Simulation summary

BaPd2Al in P63/mmc by r2SCAN → cell volume 190.9 Å³, number of formula units Z 2, volume per atom 23.86 Å³
La2NSeF in C2/m by PBEsol → volume of the unit cell 428.0 Å³, number of atoms in the cell 20, volume per atom 21.40 Å³
α-BaCu2Se2 by r2SCAN → conventional cell volume 433.2 Å³, number of formula units Z 4
Ti2V2W3 in R-3m by HSE06 → volume of the conventional unit cell (hexagonal axes, Z = 3) 318.7 Å³
BeO in I4/m by r2SCAN → cell volume V 127.2 Å³, number of atoms in the cell 16
Ag2ScAlO4 in R-3m by PBEsol → cell volume V (hexagonal axes, 48 atoms) 588.1 Å³, volume per atom 12.25 Å³
SnSi3 in P2/m by r²SCAN50+SOC → unit cell volume (8 atoms) 182.3 Å³
Fe4NiP in P3m1 by r2SCAN → cell volume (Z = 1) 67.44 Å³
LaPt2Al2 in P4/nmm by SevenNet-0 (machine-learned potential) → cell volume V (10 atoms) 197.4 Å³, volume per atom 19.74 Å³
NdB3C3 in Pm-3n by r2SCAN → volume of the unit cell 116.2 Å³, number of formula units Z 2, volume per atom 8.300 Å³
MgTi3Fe8 in R3m by MACE-MPA-0 (machine-learned potential) → cell volume V (hexagonal axes) 472.4 Å³, number of formula units Z 3
rock salt TlCl in Fm-3m by optB86b-vdW → unit cell volume (Z = 4) 261.4 Å³
LaB2C in R-3m by r2SCAN → unit cell volume (hexagonal axes) 466.7 Å³, number of atoms in the cell 36
Al3NPAs in Imm2 by PET-OMat-S (machine-learned potential) → conventional cell volume (12 atoms) 209.3 Å³, volume per atom 17.45 Å³
LaPdP in P63/mmc by PET-OMat-S (machine-learned potential) → unit cell volume (6 atoms) 127.1 Å³, volume per atom 21.18 Å³
2H-Au by r2SCAN → unit cell volume (2 atoms) 35.28 Å³